Task: estimate the hybrid DFT (HSE06) result for Ca4(CN2)N2 in P2/m.
Answer: net moment 0.00 μB/formula unit

Q: What does r²SCAN+rVV10 give for Mg6OsS6O2 in I4/mmm, no. 139 (remark: another spin order may be lower)?
A: The magnetic moment is 2.00 μB per formula unit.

Q: What does r²SCAN+D3 give for SrPtCl6 in R-3m, no. 166?
A: The total spin moment is 0.00 μB per formula unit.

Task: estimate the DFT (r2SCAN) result for NaLaS4 in I422, no. 97.
Answer: magnetic moment 0.00 μB per formula unit

Task: estimate the DFT (r2SCAN) result for Sc2Mn3Al in P6_3/mmc, no. 194.
Answer: total magnetic moment 0.00 μB/formula unit

Task: estimate the DFT (r2SCAN) result for KNaSr2Ti2Ta2N8 in P4mm, no. 99.
Answer: magnetic moment 0.00 μB per formula unit

Q: What does DFT (r2SCAN) give for Na3Sr2SbO6 in Fddd, no. 70?
A: The total magnetic moment is 0.00 μB/formula unit.

Task: estimate the DFT (r2SCAN) result for Pb(CO3)2 in I-42d, no. 122.
Answer: magnetic moment 0.00 μB/formula unit

Task: estimate the DFT (r2SCAN) result for Ge2TeSe in P2/m, no. 10.
Answer: magnetic moment 0.00 μB/formula unit

Task: estimate the DFT (r2SCAN) result for LiCaZr2F11 in P1.
Answer: total magnetic moment 0.00 μB/formula unit

Task: estimate the DFT (r2SCAN) result for KPt4P in P4/nbm.
Answer: total magnetic moment 0.00 μB/formula unit

Task: estimate the DFT (PBEsol) result for BaCaAg in P2_1/c, no. 14.
Answer: net magnetic moment 0.00 μB per formula unit

Q: What does DFT (r2SCAN) give for KCuNiF6 in F-43m, no. 216?
A: The total spin moment per formula unit is 0.00 μB.

Q: What does MS-B86bl give for CoB2O4 (cobalt metaborate) in C2/c, no. 15 (remark: not the ground state)?
A: The total magnetic moment is 3.00 μB/formula unit.

Q: What does DFT (PBE) give for Al2Ta4O13 in C2/m?
A: The magnetic moment is 0.00 μB per formula unit.

Q: What does DFT (r2SCAN) give for TaNb2Mn8Al in P3m1, no. 156?
A: The net magnetic moment is 0.00 μB per formula unit.

Task: estimate the DFT (r2SCAN) result for CoNi6O8 in I4/mmm, no. 139.
Answer: net magnetic moment 0.00 μB per formula unit

Task: estimate the r²SCANh result for LiNbO3-type zinc metatitanate in R3c, no. 161.
Answer: net magnetic moment 0.00 μB/formula unit

Task: estimate the r²SCAN+rVV10 result for RbGeBr3 in P21.
Answer: magnetic moment 0.00 μB/formula unit

Q: What does DFT (r2SCAN) give for Sc5Co2Pd in I4/mcm?
A: The magnetic moment per formula unit is 0.00 μB.

Task: estimate the DFT (r2SCAN) result for NaHf4P5 in C2/m, no. 12.
Answer: total magnetic moment 0.00 μB per formula unit

Task: estimate the optPBE-vdW result for Fe2AgGa3 in P4/mmm (remark: another spin order may be lower).
Answer: net magnetic moment 0.84 μB per formula unit

Task: estimate the DFT (r2SCAN) result for GaMoO2 in P2_1/m, no. 11.
Answer: net magnetic moment 0.00 μB per formula unit

Task: estimate the DFT (r2SCAN) result for zinc-blende scandium nitride.
Answer: total spin moment 0.00 μB per formula unit

Task: estimate the DFT (r2SCAN) result for GaPO4 in C2221.
Answer: magnetic moment 0.00 μB per formula unit

Q: What does DFT (r2SCAN) give for Sr4MoVO8 in Cmmm, no. 65 (remark: another spin order may be lower)?
A: The total magnetic moment per formula unit is 3.00 μB.

Q: What does hybrid DFT (HSE06) give for NiSc2S4 in C2/m, no. 12 (remark: not the ground state)?
A: The net magnetic moment is 0.00 μB/formula unit.

Task: estimate the hybrid DFT (HSE06) result for Cs2IrClBr5 in I4mm, no. 107 (remark: another spin order may be lower).
Answer: magnetic moment 1.00 μB per formula unit

Q: What does r²SCAN+U give for Ti9W2O24 in C2/m?
A: The net moment is 0.00 μB/formula unit.

Task: estimate the DFT (PBE) result for MnPt3Ge in P4/nmm, no. 129.
Answer: total magnetic moment 0.00 μB/formula unit

Task: estimate the r²SCAN+rVV10 result for PaScTc2 in Fm-3m, no. 225.
Answer: net magnetic moment 0.00 μB/formula unit

Task: estimate the DFT (r2SCAN) result for CaSn2 in R-3m, no. 166.
Answer: net magnetic moment 0.00 μB per formula unit